{"compound": "InSbTe3", "space_group": "P2/m", "system": "ultrathin sheet, 1-layer", "method": "r2SCAN+D3(BJ)", "cleavage energy [J/m2]": 0.33}
{"compound": "HoTmO2(OH)2", "space_group": "Pm", "method": "HSE06", "remark": "4f levels left out", "computed band gap [eV]": 5.73}
{"compound": "Bi14Mo5O36", "space_group": "C2", "system": "conduction electrons", "method": "HSE06", "Seebeck coefficient at 300 K (doping 1e+18 per cm³) [μV/K]": -605, "Seebeck coefficient at 300 K (doping 1e+19 per cm³) [μV/K]": -408, "Seebeck coefficient at 300 K (doping 1e+20 per cm³) [μV/K]": -216, "Seebeck coefficient at 300 K (doping 1e+21 per cm³) [μV/K]": -56}
{"compound": "PbZn5Se6", "space_group": "P3m1", "system": "lattice fixed to that of PbZn5S6", "method": "HSE06@PBE", "computed smallest direct gap [eV]": 1.662}
{"compound": "TaPd3/GaSb(110) Schottky junction", "method": "r2SCAN with HSE06 band edges", "remark": "this method failed its lab check", "electron barrier [eV]": 0.36, "hole barrier [eV]": 0.18}
{"compound": "ZnAl2GeN4", "space_group": "I-42m", "system": "V_N center", "method": "r2SCAN with HSE06 band edges", "unpaired electrons (charge +3)": 0.00, "unpaired electrons (charge +2)": 1, "unpaired electrons (charge +1)": 0.00, "unpaired electrons (charge 0)": 1, "unpaired electrons (charge -1)": 0.00}
{"compound": "RbThSe2F", "space_group": "P21/m", "method": "r2SCAN+rVV10", "bulk over shear modulus": 2.31, "longitudinal sound speed [km/s]": 2.78, "transverse sound speed [km/s]": 1.45, "mean sound speed [km/s]": 1.63, "Debye temperature [K]": 155, "minimum lattice thermal conductivity [W/(m K)]": 0.32}
{"compound": "Ag2CdTiS2Te2", "space_group": "Fmm2", "method": "PBEsol", "lowest optical phonon at the zone centre (negative if imaginary) [cm⁻¹]": 29.93}
{"compound": "Bi2Te3", "space_group": "Fdd2", "system": "-2% biaxial strain parallel to (100)", "method": "PET-OMat-S (machine-learned potential)", "remark": "doubtful: it relaxed to a cell whose proportions differ from the given one's by over 8%", "energy relative to the unstrained cell [meV/atom]": 2.918, "mean in-plane stress, positive in tension [GPa]": -0.534}
{"compound": "Cs2HPO4·2H2O", "space_group": "P2_1/c", "method": "r2SCAN", "rms displacement at 298 K (Cs, a) [Å]": 0.173, "rms displacement at 298 K (Cs, b) [Å]": 0.148, "rms displacement at 298 K (Cs, c) [Å]": 0.174, "rms displacement at 298 K (H, a) [Å]": 0.195, "rms displacement at 298 K (H, b) [Å]": 0.185, "rms displacement at 298 K (H, c) [Å]": 0.201}
{"compound": "C-type Dy2O3(110)/rhombohedral MgCN2(11-20) junction", "method": "r2SCAN+rVV10", "work of separation [J/m²]": 1.24, "shortest distance across [Å]": 1.93, "interface dipole [eV]": -0.58}
{"compound": "CuScS2", "space_group": "C2/m", "method": "r2SCAN", "hole Frohlich coupling": 0.752, "hole polaron binding [meV]": 31, "mean longitudinal polar phonon [meV]": 41}
{"compound": "K3BiO4", "space_group": "P-1", "method": "r2SCAN", "isochoric specific heat at 298 K [J/(g K)]": 0.445}
{"compound": "PtAlRhO6", "space_group": "P-31c", "method": "r2SCAN", "plasma frequency [eV]": 1.83, "rms Fermi velocity [×10⁵ m/s]": 2.56, "resistivity times mean free path [×10⁻¹⁶ Ω m²]": 39.0, "lowest plasma frequency [eV]": 1.66, "highest plasma frequency [eV]": 2.13, "resistivity times mean free path along best axis [×10⁻¹⁶ Ω m²]": 31.2}
{"compound": "Ba4PdBi2Sb2", "space_group": "C2/m", "method": "r2SCAN+rVV10", "computed least direct gap with spin-orbit coupling [eV]": 0.46}
{"compound": "amorphous Sn78Si22 oxide", "method": "r2SCAN+rVV10", "remark": "a learned potential made the glass", "density [g/cm³]": 5.62}
{"compound": "BaZn3Sn3", "space_group": "R-3m", "method": "r2SCAN", "quadrupole coupling size (Zn) [MHz]": 10.5, "highest NQR line (Zn) [MHz]": 2.93, "field gradient Vzz (Sn) [×10²¹ V/m²]": -15.6, "field gradient's asymmetry (Sn)": 0.96}
{"compound": "Ti5Ga2As", "space_group": "Amm2", "method": "r2SCAN", "width of hyperbolic range [eV]": 0.00, "mean interband ε2 from 800 to 2500 nm": 35}
{"compound": "Y2Ir7", "space_group": "R-3m", "method": "r2SCAN", "colour CIELAB (L*)": 84, "colour CIELAB (a*)": 0.00, "colour CIELAB (b*)": 6, "colour CIELAB (C*)": 6}
{"compound": "ZrReSe4", "space_group": "C2/m", "system": "ultrathin sheet, 1-layer", "method": "rVV10", "remark": "doubtful: the cells may differ in a second way, such as a distortion that only some of them made, so their differences needn't come from the stated change", "cleavage energy [J/m2]": 0.46}
{"compound": "KNaLiBr3", "space_group": "P2_1/m", "method": "r2SCAN+rVV10", "nearest neighbours (Li–Br) [Å]": 2.44, "nearest neighbours (Na–Br) [Å]": 2.89, "nearest neighbours (K–Br) [Å]": 3.21}
{"compound": "TeS2", "space_group": "R-3m", "method": "HSE06", "computed band gap [eV]": 0.78}
{"compound": "Rb4CdPu3S8", "space_group": "R-3m", "method": "r2SCAN+rVV10", "magnetic moment [μB/atom]": 0.88}
{"compound": "SrCrF4(100) slab", "space_group": "I4/mcm", "system": "top layer 2 F, then SrCr, from the bulk band edges", "method": "r2SCAN+U", "surface ionization energy [eV]": 5.49}